DFT results

According to DFT-r2SCAN, LaGaOSe2 (Pca21) (at 600 K) has a third-order force as a percentage of the second-order force for classical thermal displacements of 24, a percent 4-phonon contribution to τ⁻¹ of heat-carrying phonons of 11 and a Wigner coherence term as a percentage of total κL of 11.